{"formula": "V4Cr5", "sg": "I4/mmm", "xc": "DFT-r2SCAN", "magnetic moment per formula unit [μB]": 0.00}
{"formula": "W2Se3S", "sg": "P63/mmc", "xc": "DFT-r2SCAN", "magnetic moment per formula unit [μB]": 0.00}
{"formula": "rhombohedral germanium arsenide (GeAs)", "sg": "R-3m", "xc": "DFT-r2SCAN", "magnetic moment per formula unit [μB]": 0.00}
{"formula": "Sr2EuCu2NbO8", "sg": "I4/mcm", "xc": "r2SCAN+U", "magnetic moment per formula unit [μB]": 0.00}
{"formula": "orthorhombic Al₂RaTe₄", "sg": "Fddd", "xc": "r2SCAN+rVV10", "magnetic moment per formula unit [μB]": 0.00}
{"formula": "monoclinic InBaRbP₂", "sg": "C2/m", "xc": "r2SCAN+rVV10", "magnetic moment per formula unit [μB]": 0.00}
{"formula": "orthorhombic GaLaN₂", "sg": "P2₁2₁2₁", "xc": "DFT-r2SCAN", "magnetic moment per formula unit [μB]": 0.00}
{"formula": "orthorhombic lanthanum scandate", "xc": "DFT-r2SCAN", "magnetic moment per formula unit [μB]": 0.00}
{"formula": "Tm2Sc3S6", "sg": "C2/m", "xc": "DFT-r2SCAN", "remark": "4f moments left out", "magnetic moment per formula unit [μB]": 0.00}
{"formula": "Mg5ZrAu4", "sg": "P4/mmm", "xc": "DFT-r2SCAN", "magnetic moment per formula unit [μB]": 0.00}
{"formula": "orthorhombic CuSrNa₂F₇", "sg": "Cmmm", "xc": "DFT-r2SCAN", "magnetic moment per formula unit [μB]": 0.00}
{"formula": "monoclinic PbCsAs", "sg": "C2/m", "xc": "r2SCAN+rVV10", "magnetic moment per formula unit [μB]": 0.00}
{"formula": "ScTaC2", "sg": "R-3m", "xc": "DFT-r2SCAN", "magnetic moment per formula unit [μB]": 0.00}
{"formula": "orthorhombic SnMnLi₂Se₄", "sg": "Pmn2₁", "xc": "r2SCAN+rVV10", "magnetic moment per formula unit [μB]": 0.00}
{"formula": "In5As4P", "sg": "I-4", "xc": "r2SCAN+rVV10", "magnetic moment per formula unit [μB]": 0.00}
{"formula": "monoclinic V₄NiZn₃Cu₂O₁₆", "sg": "C2/m", "xc": "r2SCAN+U", "magnetic moment per formula unit [μB]": 0.00}